Simulation summary

Q: What does r2SCAN shifted to the HSE06 gap give for beta-Ag3VO4?
A: The calculated absorption onset energy minus bandgap is 0.98 eV, the direct absorption edge (α = 10 μm⁻¹) is 3.95 eV, the absorption coefficient at 589 nm from direct transitions is 0.00 per μm and the photovoltaic efficiency limit of a 0.5 μm film from direct optical transitions is 6.9 %.

Q: What does r2SCAN+U+rVV10 give for rhombohedral RbCo2SnCl8 (space group R-3)?
A: The distance to the convex hull is 127 meV atom⁻¹, the ρ is 3.22 g/cm³ and the E_form (SOC) is -1.203 eV/atom.

Q: What does r2SCAN+U give for tetragonal MnZr(AsO4)2 (space group I-4m2)?
A: The vibrational free energy at 50 K is 74 meV atom⁻¹, the vibrational free energy at 100 K is 73 meV atom⁻¹, the vibrational free energy at 200 K is 64 meV atom⁻¹, the vibrational free energy at 298 K is 49 meV atom⁻¹, the vibrational free energy at 600 K is -34 meV atom⁻¹ and the vibrational free energy at 1000 K is -197 meV atom⁻¹.

Q: What does r2SCAN+U give for monoclinic CrSnO4 (space group C2/m)?
A: The shear elastic modulus is 106 GPa, the E-modulus is 272 GPa, the Poisson's ratio is 0.29, the ρ is 5.99 g/cm³, the K is 207 GPa and the Ranganathan–Ostoja-Starzewski anisotropy index is 2.0.

Q: What does hybrid DFT (HSE06) give for tetragonal Ba2OSe (space group P4/nmm)?
A: The calculated minimum direct energy gap is 3.105 eV.

Task: estimate the DFT (r2SCAN) result for orthorhombic CuAlZrS4 (space group Imma).
Answer: average QTAIM atomic volume of Cu 14.2 Å³, average QTAIM atomic volume of Al 4.8 Å³, average QTAIM atomic volume of Zr 12.2 Å³ and average QTAIM atomic volume of S 25.5 Å³

Task: estimate the DFT (r2SCAN) result for L12 TaCo3.
Answer: ρ 12.73 g/cm³, avg. NN distance rNN 2.545 Å and average distance from Ta to its 12 nearest neighbors 2.546 Å
In the lab, TaCo3 (Pm-3m) shows a density of 12.25 g/cm³ (α, Cu3Au type, X-ray density, metastable phase, X-ray diffraction).

Task: estimate the DFT (r2SCAN) result for Sc8FeCu2 (space group C2/m).
Answer: shear elastic modulus 37 GPa and E-modulus 95 GPa

Q: What does MACE-MPA-0 (machine-learned potential) give for tetragonal USb2 (space group P4/nmm)?
A: The single-crystal elastic constant C44 is 18.95 GPa and the polycrystalline Poisson's ratio ν (Hill average) is 0.321.

Q: What does DFT (r2SCAN) give for tetragonal Cd2GeO4 (space group I-42m)?
A: The formation enthalpy is -1.50 eV/atom.

Q: What does DFT (r2SCAN) give for tetragonal Sc2TiN3 (space group I4/mmm)?
A: The intraband plasma frequency is 4.87 eV, the RMS Fermi velocity is 6.56 ×10⁵ m/s, the ρ0λ product is 14.0 ×10⁻¹⁶ Ω m², the smallest principal plasma frequency is 4.82 eV, the ωp,max is 4.89 eV and the ρλ product along the best axis is 13.6 ×10⁻¹⁶ Ω m².

Q: What does hybrid DFT (HSE06) give for EuI2 (space group Pnma)?
A: The high-frequency dielectric constant is 3.95, the refractive index n is 1.99, the birefringence is 0.042, the normal-incidence reflectivity from ε∞ is 0.109 and the electronic polarizability volume is 14.4 Å³ per formula unit.